DFT results

LuPSe4 in P-1
functional: r2SCAN+rVV10
Lu 5d PDOS per atom integrated over occupied states: 1.8
Lu 4f PDOS per atom integrated over occupied states: 14
centre of gravity of the occupied Lu 4f states with respect to the top of the valence band: -4.51 eV
P 3p PDOS per atom integrated over occupied states: 2.9
Se 4p PDOS per atom integrated over occupied states: 4.4
centre of gravity of the occupied Se 4p states with respect to the top of the valence band: -2.33 eV

C6H8AuN3 in C2/m
functional: r2SCAN+rVV10
Au 5d PDOS per atom integrated over occupied states: 9.5
centre of gravity of the occupied Au 5d states with respect to the top of the valence band: -3.57 eV
C 2p PDOS per atom integrated over occupied states: 2.8
centre of gravity of the occupied C 2p states with respect to the top of the valence band: -6.17 eV
N 2p PDOS per atom integrated over occupied states: 3.2
centre of gravity of the occupied N 2p states with respect to the top of the valence band: -5.52 eV

BaCr2PaO8 in P-1
functional: r2SCAN+U
Pa 5f PDOS per atom integrated over occupied states: 1.5
centre of gravity of the occupied Pa 5f states with respect to the top of the valence band: -3.73 eV
O 2p PDOS per atom integrated over occupied states: 4.7
centre of gravity of the occupied O 2p states with respect to the top of the valence band: -3.89 eV

Sc6AsTe3S2 in C2/m
functional: r2SCAN
Te 5s PDOS per atom integrated over occupied states: 1.7
band center ε_5s − E_F of occupied Te states: -12.36 eV
Te 5p PDOS per atom integrated over occupied states: 4.7
band center ε_5p − E_F of occupied Te states: -3.94 eV
S 3p PDOS per atom integrated over occupied states: 4.7
band center ε_3p − E_F of occupied S states: -5.66 eV

LiHI3 in P-1
functional: r2SCAN+rVV10
H 1s PDOS per atom integrated over occupied states: 0.7
centre of gravity of the occupied H 1s states with respect to the top of the valence band: -4.88 eV
I 5p PDOS per atom integrated over occupied states: 5.3
centre of gravity of the occupied I 5p states with respect to the top of the valence band: -1.53 eV

CsRbIn2Cl4 in P2/m
functional: r2SCAN+rVV10
Cs 5p PDOS per atom integrated over occupied states: 6.0
centre of gravity of the occupied Cs 5p states with respect to the top of the valence band: -7.62 eV
Rb 4p PDOS per atom integrated over occupied states: 6.0
centre of gravity of the occupied Rb 4p states with respect to the top of the valence band: -10.26 eV
In 5s PDOS per atom integrated over occupied states: 1.9
centre of gravity of the occupied In 5s states with respect to the top of the valence band: -2.26 eV

Pd6As2Se in C2/m
functional: r2SCAN
Se 4p PDOS per atom integrated over occupied states: 4.4
band center ε_4p − E_F of occupied Se states: -3.91 eV

SrIn2Cl4 in C2/m
functional: r2SCAN+rVV10
In 5s PDOS per atom integrated over occupied states: 1.9
centre of gravity of the occupied In 5s states with respect to the top of the valence band: -2.20 eV
In 5p PDOS per atom integrated over occupied states: 0.8
Cl 3p PDOS per atom integrated over occupied states: 5.6
centre of gravity of the occupied Cl 3p states with respect to the top of the valence band: -2.74 eV

Mg3Ir4Al7 in C2/m
functional: r2SCAN
Ir 5d PDOS per atom integrated over occupied states: 8.4
band center ε_5d − E_F of occupied Ir states: -3.13 eV
Al 3p PDOS per atom integrated over occupied states: 2.3
band center ε_3p − E_F of occupied Al states: -3.78 eV

Ba2Ga7Ge in P-4m2
functional: r2SCAN
Ba 5p PDOS per atom integrated over occupied states: 5.9
band center ε_5p − E_F of occupied Ba states: -13.85 eV
Ga 4s PDOS per atom integrated over occupied states: 1.1
band center ε_4s − E_F of occupied Ga states: -6.45 eV
Ga 4p PDOS per atom integrated over occupied states: 2.3
band center ε_4p − E_F of occupied Ga states: -3.36 eV

La6RhAl2 in P-62m
functional: r2SCAN
Al 3p PDOS per atom integrated over occupied states: 2.0
band center ε_3p − E_F of occupied Al states: -1.17 eV

Ca2GaGeN in P2_1/m
functional: r2SCAN
Ge 4p PDOS per atom integrated over occupied states: 3.6
centre of gravity of the occupied Ge 4p states with respect to the top of the valence band: -2.26 eV
N 2p PDOS per atom integrated over occupied states: 4.6
centre of gravity of the occupied N 2p states with respect to the top of the valence band: -3.07 eV

MgZr3Rh2 in P4mm
functional: r2SCAN
Zr 4d PDOS per atom integrated over occupied states: 3.1
band center ε_4d − E_F of occupied Zr states: -1.93 eV
Rh 4d PDOS per atom integrated over occupied states: 8.4
band center ε_4d − E_F of occupied Rh states: -2.91 eV

BaAg6Ga2 in P4/mmm
functional: r2SCAN
Ga 4p PDOS per atom integrated over occupied states: 2.7
band center ε_4p − E_F of occupied Ga states: -2.36 eV

Rb8AuI4Br3 in R-3m
functional: r2SCAN+rVV10
Br 4p PDOS per atom integrated over occupied states: 5.8
centre of gravity of the occupied Br 4p states with respect to the top of the valence band: -1.33 eV

Ca2Pd4AuAs3 in P-4m2
functional: r2SCAN
As 4p PDOS per atom integrated over occupied states: 3.9
band center ε_4p − E_F of occupied As states: -3.77 eV

Tl2U3MoO12 in C2/m
functional: r2SCAN+U
Tl 6s PDOS per atom integrated over occupied states: 1.9
centre of gravity of the occupied Tl 6s states with respect to the top of the valence band: -4.10 eV
Tl 6p PDOS per atom integrated over occupied states: 0.4
centre of gravity of the occupied Tl 6p states with respect to the top of the valence band: -3.48 eV
U 6d PDOS per atom integrated over occupied states: 1.7
centre of gravity of the occupied U 6d states with respect to the top of the valence band: -4.46 eV

Ho3Ni6Al2 in Im-3m
functional: r2SCAN
Ho 5d PDOS per atom integrated over occupied states: 2.3
band center ε_5d − E_F of occupied Ho states: -2.49 eV
Ni 3d PDOS per atom integrated over occupied states: 8.9
band center ε_3d − E_F of occupied Ni states: -2.07 eV
Al 3p PDOS per atom integrated over occupied states: 2.4
band center ε_3p − E_F of occupied Al states: -3.23 eV

PbTaSbO6 in P-31c
functional: r2SCAN
Sb 5s PDOS per atom integrated over occupied states: 0.7
centre of gravity of the occupied Sb 5s states with respect to the top of the valence band: -8.43 eV
Sb 5p PDOS per atom integrated over occupied states: 1.0
centre of gravity of the occupied Sb 5p states with respect to the top of the valence band: -5.29 eV
O 2p PDOS per atom integrated over occupied states: 5.0
centre of gravity of the occupied O 2p states with respect to the top of the valence band: -3.09 eV

KGe3As3 in Pnma
functional: r2SCAN+rVV10
K 3p PDOS per atom integrated over occupied states: 6.0
centre of gravity of the occupied K 3p states with respect to the top of the valence band: -14.84 eV
Ge 4s PDOS per atom integrated over occupied states: 1.5
centre of gravity of the occupied Ge 4s states with respect to the top of the valence band: -8.50 eV
Ge 4p PDOS per atom integrated over occupied states: 2.5
As 4s PDOS per atom integrated over occupied states: 1.6

Cs3NdPm2S6 in C2/m
functional: r2SCAN+rVV10
Cs 5p PDOS per atom integrated over occupied states: 6.0
centre of gravity of the occupied Cs 5p states with respect to the top of the valence band: -7.79 eV
Nd 5d PDOS per atom integrated over occupied states: 1.8
Pm 5d PDOS per atom integrated over occupied states: 1.8
S 3p PDOS per atom integrated over occupied states: 4.9
centre of gravity of the occupied S 3p states with respect to the top of the valence band: -1.20 eV

LaScTiIr2 in I-4m2
functional: r2SCAN
La 5d PDOS per atom integrated over occupied states: 2.1
band center ε_5d − E_F of occupied La states: -2.60 eV
La 4f PDOS per atom integrated over occupied states: 0.2
band center ε_4f − E_F of occupied La states: -2.24 eV
Sc 3d PDOS per atom integrated over occupied states: 1.9
band center ε_3d − E_F of occupied Sc states: -2.45 eV

Ag3SnF7 in Cm
functional: r2SCAN
Ag 4d PDOS per atom integrated over occupied states: 9.9
centre of gravity of the occupied Ag 4d states with respect to the top of the valence band: -0.76 eV
Sn 5s PDOS per atom integrated over occupied states: 0.6
centre of gravity of the occupied Sn 5s states with respect to the top of the valence band: -7.75 eV
Sn 5p PDOS per atom integrated over occupied states: 0.7
centre of gravity of the occupied Sn 5p states with respect to the top of the valence band: -5.47 eV

Bi3ScMo2O12 in C2/c
functional: r2SCAN
Mo 4d PDOS per atom integrated over occupied states: 3.4
centre of gravity of the occupied Mo 4d states with respect to the top of the valence band: -4.36 eV
O 2p PDOS per atom integrated over occupied states: 4.9
centre of gravity of the occupied O 2p states with respect to the top of the valence band: -2.57 eV

B2 ScMg in Pm-3m
functional: r2SCAN
Sc 3d PDOS per atom integrated over occupied states: 2.1
band center ε_3d − E_F of occupied Sc states: -0.89 eV

Ba8In2Ge in C2/m
functional: r2SCAN
Ge 4s PDOS per atom integrated over occupied states: 1.8
band center ε_4s − E_F of occupied Ge states: -7.50 eV
Ge 4p PDOS per atom integrated over occupied states: 4.2
band center ε_4p − E_F of occupied Ge states: -1.32 eV

Y2CoNi3Ga4 in P-4m2
functional: r2SCAN
Ga 4s PDOS per atom integrated over occupied states: 1.2
band center ε_4s − E_F of occupied Ga states: -6.83 eV
Ga 4p PDOS per atom integrated over occupied states: 2.4
band center ε_4p − E_F of occupied Ga states: -2.91 eV

BaGa2Po4 in I422
functional: r2SCAN+rVV10
Ba 5p PDOS per atom integrated over occupied states: 6.0
centre of gravity of the occupied Ba 5p states with respect to the top of the valence band: -13.60 eV
Ga 4s PDOS per atom integrated over occupied states: 1.2
centre of gravity of the occupied Ga 4s states with respect to the top of the valence band: -6.28 eV
Ga 4p PDOS per atom integrated over occupied states: 1.8
centre of gravity of the occupied Ga 4p states with respect to the top of the valence band: -4.40 eV

KAmSiS4 in P2_1
functional: r2SCAN+rVV10
S 3p PDOS per atom integrated over occupied states: 4.7
centre of gravity of the occupied S 3p states with respect to the top of the valence band: -2.47 eV

Ca2Au4Ga3Sn in P-4m2
functional: r2SCAN
Au 5d PDOS per atom integrated over occupied states: 9.6
band center ε_5d − E_F of occupied Au states: -5.19 eV
Ga 4s PDOS per atom integrated over occupied states: 1.4
band center ε_4s − E_F of occupied Ga states: -6.52 eV
Ga 4p PDOS per atom integrated over occupied states: 2.6
band center ε_4p − E_F of occupied Ga states: -3.21 eV

K2Cu5(OH)4Cl8·2H2O in Pc
functional: r2SCAN+U
H 1s PDOS per atom integrated over occupied states: 0.3
centre of gravity of the occupied H 1s states with respect to the top of the valence band: -6.52 eV
Cl 3p PDOS per atom integrated over occupied states: 5.6
centre of gravity of the occupied Cl 3p states with respect to the top of the valence band: -1.54 eV

K2NHS2O7 in P2_1/c
functional: r2SCAN
S 3p PDOS per atom integrated over occupied states: 1.3
centre of gravity of the occupied S 3p states with respect to the top of the valence band: -5.89 eV
O 2p PDOS per atom integrated over occupied states: 4.8
centre of gravity of the occupied O 2p states with respect to the top of the valence band: -2.74 eV